Calculated properties

crystal, space group, system, theory, remark, result, experiment
RbP2IO8, No. 12, -, r²SCAN, -, O 2p electron count per atom (filled states) 4.9; occupied O 2p band center relative to the valence band maximum -3.28 eV, -
LiGa6Si, No. 74, -, r2SCAN+rVV10, -, average volume per atom 20.9 Å³ per atom, -
AgGa3As2Se2, No. 115, -, GGA-PBEsol, -, lowest zone-centre optic mode frequency (negative when imaginary) 33.00 1/cm; directionally averaged lattice thermal conductivity κL at room temperature 2.986 W m-1 K-1; lattice thermal conductivity perpendicular to the c axis at room temperature 3.726 W m-1 K-1; isotropic average of the lattice thermal conductivity tensor at room temperature in the absence of isotopic disorder 3.016 W m-1 K-1, -
LuI3, No. 176, -, r2SCAN+D3(BJ), -, directionally averaged hole effective mass (harmonic mean) 0.477 m_e, -
BaRh, No. 166, -, r2SCAN+rVV10, -, Im ε_inter at ħω = 0.5 eV 18; Im ε_inter at ħω = 0.75 eV 19; Im ε_inter at ħω = 1 eV 18; Im ε_inter at ħω = 1.25 eV 24; Im ε_inter at ħω = 1.5 eV 17; Im ε_inter at ħω = 2 eV 12, -
Mo5Ge3, No. 140, dilute limit of Si doping, r²SCAN, it replaces Ge; with a chemical potential of -0.14 eV for the replaced atom, solution energy relative to the elemental solute -0.92 eV, -
BiTeI, No. 186, -, r2SCAN shifted to the HSE06 gap+SOC, -, zero-frequency electronic refractive index 3.79; electronic part of the relative permittivity (εel) 14.4; real part of the complex refractive index at 589 nm 4.09; optical birefringence (λ → ∞) 0.632; Δn at 589 nm 0.208; photon energy hν at the 1 per micron onset of direct absorption 0.57 eV, BiTeI (P3m1): electronic permittivity 19 (in the basal plane)
V4Mo, No. 166, -, DFT-LDA, -, density of electronic states g(E) within roughly 0.2 eV on either side of the Fermi level 1.408 states/eV per atom, -
DyCu4Ag, No. 216, -, r²SCAN, -, compression modulus 122 GPa, -
Ruddlesden-Popper Sr3Co2O7, -, -, r²SCAN, -, Curie transition temperature 634 K; TMF 1220 K; θCW 1220 K; bandwidth of spin-wave excitations 545 meV, -
CH4N5Cl, Cc, -, r2SCAN+rVV10, -, me* (DOS) 10 m_e; conduction band effective density of states Nc at room temperature 8.5e+20 cm^-3; gap to the next-higher conduction band 0.00 eV; effective mass of holes 12 m_e; DOS effective mass m*_DOS (holes) 8.0 m_e; Nv at room temperature 5.7e+20 cm^-3, -
CoAgSn4, P4/mmm, -, DFT-LDA, -, density of electronic states g(E) within roughly 0.2 eV on either side of the Fermi level 0.472 states/eV per atom, -